Na3In3Ga2N6 (P-6) by DFT-LDA => heat of formation -0.2 eV per atom
NdPaC2 (I4_1/amd) by hybrid DFT (HSE06) => heat of formation -0.4 eV per atom
Mg4RhZn (I422) by DFT (r2SCAN) => heat of formation -0.3 eV per atom
La5CoS4 (I4/m) by DFT (r2SCAN) => heat of formation -1.9 eV per atom
Na2TlNpBr6 (R3) by r2SCAN+rVV10 => heat of formation -1.6 eV per atom
C7H9N (C2/c) by r2SCAN+rVV10 => heat of formation -0.1 eV per atom
Sr2Pt3GaSi4 (P-4m2) by DFT (r2SCAN) => heat of formation -0.8 eV per atom
Ca3CdBr6Cl2 (C2/m) by r2SCAN+rVV10 => heat of formation -2.1 eV per atom
Hf8C3N4 (C2/m) by DFT (r2SCAN) => heat of formation -1.5 eV per atom
Rb2SICl3Br2 (Fmm2) by DFT-LDA => heat of formation -1.2 eV per atom
Ge0.5Mo0.5O2 (P4_2/mnm), random solid solution by r2SCAN+U => heat of formation -1.9 eV per atom
cubic rhenium(VI) oxide (Pm-3m) by DFT (r2SCAN) => heat of formation -1.8 eV per atom [experimental value: formation enthalpy -1.59 eV/atom (298 K)]
LiMgPtAs (F-43m) by rMS-RPBEl => heat of formation -0.6 eV per atom
KBeP (Pnma) by r2SCAN+rVV10 => heat of formation -0.6 eV per atom
YZrZn17 (R3m) by DFT (r2SCAN) => heat of formation -0.2 eV per atom
Ba2YbSeO6 (Fm-3m) by DFT (r2SCAN) => heat of formation -2.4 eV per atom
W2IrRh (P4/mmm) by revTPSS => heat of formation -0.2 eV per atom
YUCl6 (R-3) by r2SCAN+U => heat of formation -2.4 eV per atom
MgGa2Ge2 (P-3m1) by DFT (r2SCAN) => heat of formation 0.0 eV per atom
Cs2Ce2HfSe6 (C2/m) by r2SCAN+rVV10 => heat of formation -1.9 eV per atom
IrPtCu (C2/m) by MACE-MPA-0 (machine-learned potential) => heat of formation 0.0 eV per atom
Mg2Al2S3Te2 (P-3m1) by rev-vdW-DF2 => heat of formation -1.1 eV per atom
PuPdP (P6_3/mmc) by DFT (r2SCAN) => heat of formation -1.2 eV per atom
MgTi2B6 (P6/mmm) by DFT (r2SCAN) => heat of formation -0.8 eV per atom
HgZn2SeTe2 (Pm) by vdW-DF3-opt2 (remark: doubtful: it includes the strain energy of another functional's geometry) => heat of formation -0.3 eV per atom
MgInGa6 (P4/mmm) by DFT (r2SCAN) => heat of formation 0.1 eV per atom
Mg3Zn2Ga2 (Immm) by DFT (r2SCAN) => heat of formation -0.1 eV per atom
Sn3Si4C2Ge5 (R3m) by DFT-LDA => heat of formation 0.4 eV per atom
ZrZnIn (Cmmm) by DFT (r2SCAN) => heat of formation -0.4 eV per atom
Ag3Al5 (Amm2) by DFT (r2SCAN) => heat of formation 0.0 eV per atom
LaCu3Sb2 (P6/mmm) by r2SCAN+rVV10 => heat of formation -0.2 eV per atom
La3NiPt2Zn3 (P-62m) by DFT (r2SCAN) => heat of formation -0.8 eV per atom